DFT results

Crystal	Space group	Functional	Result
monoclinic Pb3Co2Y3	C2/m, #12	MACE-MPA-0 (machine-learned potential)	volume of the conventional unit cell (16 atoms) 381.8 Å³
Zr16N17	R-3m	r2SCAN	volume of the conventional unit cell (hexagonal axes, 99 atoms) 1237 Å³